Simulation summary

When SnFeMnSe3 (space group Cmcm) is calculated with r2SCAN+rVV10, the unit cell volume (24 atoms) is 518.2 Å³.
When ErSb2O4Cl (space group P4/mmm) is calculated with r2SCAN meta-GGA, the unit cell volume (8 atoms) is 124.2 Å³.
We ran PET-MAD-S 1.6 (machine-learned potential) on SnHg2S2Te (space group P3m1) and found that its unit cell volume (6 atoms) is 146.9 Å³.
When stannite Cu2ZnSiTe4 (space group I-42m) is calculated with HSE06 hybrid DFT, the unit cell volume (16 atoms) is 429.1 Å³.
When 2H-Au is calculated with PET-OMat-S (machine-learned potential), the unit cell volume (2 atoms) is 35.95 Å³ and the volume per atom is 17.98 Å³.
We ran DFT-LDA on CaCN2 (space group R-3m) and found that its unit cell volume (hexagonal axes, Z = 3) is 165.2 Å³ and its volume per atom is 13.76 Å³.
When NbTaK2O6 (space group Pmm2) is calculated with r2SCAN meta-GGA, the unit cell volume is 128.5 Å³ and the number of atoms in the cell is 10.
When CaYO2(O2) (space group Cm) is calculated with r2SCAN+rVV10, the unit cell volume is 164.5 Å³ and the number of atoms in the cell is 12.
When BS (space group P-3c1) is calculated with rev-vdW-DF2, the unit cell volume (56 atoms) is 793.0 Å³.
We ran MACE-MPA-0 (machine-learned potential) on SrYCoO4 (space group I4mm) and found that its unit cell volume (14 atoms) is 175.1 Å³.
When Si3C2Ge (space group Cm) is calculated with r2SCAN meta-GGA, the unit cell volume is 163.9 Å³ and the number of formula units Z is 2.
We ran r2SCAN meta-GGA on BeLiSb (space group P63mc) and found that its unit cell volume (6 atoms) is 101.5 Å³ and its volume per atom is 16.92 Å³.
We ran GGA-PBE on Cu2Au (space group I4/mmm) and found that its unit cell volume (6 atoms) is 84.19 Å³.
When Mn2BaAs2 (space group I4/mmm) is calculated with optB86b-vdW, the unit cell volume (10 atoms) is 216.3 Å³.
When CdZn4S3Se2 (space group I-4m2) is calculated with Stillinger-Weber (force field), the unit cell volume is 437.4 Å³, the number of atoms in the cell is 20 and the volume per atom is 21.87 Å³.
When Sn3GeO8 (space group Cmmm) is calculated with rigid-ion Morse (force field), the unit cell volume is 270.7 Å³ and the number of formula units Z is 2.
When PdAu4Ag3 (space group I4/mmm) is calculated with GGA-PBEsol, the unit cell volume is 263.5 Å³, the number of atoms in the cell is 16 and the volume per atom is 16.47 Å³.
When Co12Sc2P7 (space group P-6) is calculated with r2SCAN meta-GGA, the unit cell volume (21 atoms) is 237.7 Å³.
We ran r2SCAN meta-GGA on BeCaSiO4 (space group I-4) and found that its unit cell volume (Z = 2) is 160.6 Å³.
When LaSeO (space group Cmce) is calculated with GGA-PBEsol, the unit cell volume (24 atoms) is 486.4 Å³.
We ran GGA-PBEsol on SnGeSi6 (space group P-42m) and found that its unit cell volume is 175.2 Å³ and its number of formula units Z is 1.
We ran r2SCAN meta-GGA on Mo3ZrCs2O12 (space group C2/c) and found that its unit cell volume (72 atoms) is 1419 Å³.
When ZrBa6S8 (space group Fm-3m) is calculated with r2SCAN+rVV10, the unit cell volume is 1962 Å³ and the number of atoms in the cell is 60.
We ran GGA-PBEsol on SnAl2Te (space group I-42d) and found that its unit cell volume is 480.3 Å³ and its number of formula units Z is 4.
We ran GGA-PBEsol on PtNi2Rh21 (space group Immm) and found that its unit cell volume is 641.4 Å³ and its number of formula units Z is 2.
We ran DFT-LDA on HgS (space group Pm-3m) and found that its unit cell volume (Z = 1) is 37.73 Å³.
We ran r2SCAN meta-GGA on BiRh2AsS2 (space group P21) and found that its unit cell volume (12 atoms) is 217.2 Å³.
We ran HISS on In5As4Sb (space group Imm2) and found that its unit cell volume is 581.2 Å³, its number of atoms in the cell is 20 and its volume per atom is 29.06 Å³.
We ran r2SCAN meta-GGA on cubic Cu2S and found that its unit cell volume is 169.1 Å³, its number of formula units Z is 4 and its volume per atom is 14.09 Å³.
When cubic SnCsI3 is calculated with PET-MAD-S 1.6 (machine-learned potential), the unit cell volume (5 atoms) is 240.9 Å³ and the volume per atom is 48.18 Å³.
We ran r2SCAN meta-GGA on IrBa2O4 (space group I4/mmm) and found that its unit cell volume (Z = 2) is 215.0 Å³.
When ZrCdO3 (space group Pnma) is calculated with r2SCAN meta-GGA, the unit cell volume (20 atoms) is 252.6 Å³.